{"formula": "caesium cadmium bromide (CsCdBr3)", "sg": "P6_3/mmc", "xc": "r²SCAN+rVV10", "vibrational entropy (50 K) [J/(mol K)]": 63.0, "vibrational entropy (100 K) [J/(mol K)]": 129.0, "vibrational entropy (200 K) [J/(mol K)]": 209.0, "vibrational entropy (298 K) [J/(mol K)]": 257.5, "vibrational entropy (600 K) [J/(mol K)]": 344.0, "vibrational entropy (1000 K) [J/(mol K)]": 407.5}
{"formula": "V3Sb2", "sg": "C2/m", "xc": "DFT-r2SCAN", "vibrational entropy (50 K) [J/(mol K)]": 13.0, "vibrational entropy (100 K) [J/(mol K)]": 48.5, "vibrational entropy (200 K) [J/(mol K)]": 113.0, "vibrational entropy (298 K) [J/(mol K)]": 158.0, "vibrational entropy (600 K) [J/(mol K)]": 242.0, "vibrational entropy (1000 K) [J/(mol K)]": 305.5}
{"formula": "Sr3Al2As4", "sg": "C2/c", "xc": "r²SCAN+rVV10", "vibrational entropy (50 K) [J/(mol K)]": 37.8, "vibrational entropy (100 K) [J/(mol K)]": 114.3, "vibrational entropy (200 K) [J/(mol K)]": 234.0, "vibrational entropy (298 K) [J/(mol K)]": 315.9, "vibrational entropy (600 K) [J/(mol K)]": 467.1, "vibrational entropy (1000 K) [J/(mol K)]": 580.5}
{"formula": "SrGaAlS4", "sg": "P4/nbm", "xc": "DFT-r2SCAN", "vibrational entropy (50 K) [J/(mol K)]": 20.3, "vibrational entropy (100 K) [J/(mol K)]": 63.7, "vibrational entropy (200 K) [J/(mol K)]": 141.4, "vibrational entropy (298 K) [J/(mol K)]": 199.5, "vibrational entropy (600 K) [J/(mol K)]": 313.6, "vibrational entropy (1000 K) [J/(mol K)]": 401.1}
{"formula": "stannic selenite (Sn(SeO3)2)", "sg": "P2_1/c", "xc": "DFT-r2SCAN", "vibrational entropy (50 K) [J/(mol K)]": 21.6, "vibrational entropy (100 K) [J/(mol K)]": 61.2, "vibrational entropy (200 K) [J/(mol K)]": 135.0, "vibrational entropy (298 K) [J/(mol K)]": 196.2, "vibrational entropy (600 K) [J/(mol K)]": 327.6, "vibrational entropy (1000 K) [J/(mol K)]": 435.6}
{"formula": "Hf6Al6N", "sg": "Fd-3m", "xc": "DFT-r2SCAN", "vibrational entropy (50 K) [J/(mol K)]": 29, "vibrational entropy (100 K) [J/(mol K)]": 107, "vibrational entropy (200 K) [J/(mol K)]": 254, "vibrational entropy (298 K) [J/(mol K)]": 364, "vibrational entropy (600 K) [J/(mol K)]": 576, "vibrational entropy (1000 K) [J/(mol K)]": 738}
{"formula": "K3BiO3", "sg": "I-43m", "xc": "DFT-r2SCAN", "vibrational entropy (50 K) [J/(mol K)]": 30.8, "vibrational entropy (100 K) [J/(mol K)]": 82.6, "vibrational entropy (200 K) [J/(mol K)]": 165.9, "vibrational entropy (298 K) [J/(mol K)]": 225.4, "vibrational entropy (600 K) [J/(mol K)]": 339.5, "vibrational entropy (1000 K) [J/(mol K)]": 427.0}
{"formula": "RbAgZrSeS2", "sg": "P2_1/m", "xc": "r²SCAN+rVV10", "vibrational entropy (50 K) [J/(mol K)]": 33.0, "vibrational entropy (100 K) [J/(mol K)]": 85.8, "vibrational entropy (200 K) [J/(mol K)]": 167.4, "vibrational entropy (298 K) [J/(mol K)]": 222.0, "vibrational entropy (600 K) [J/(mol K)]": 323.4, "vibrational entropy (1000 K) [J/(mol K)]": 399.0}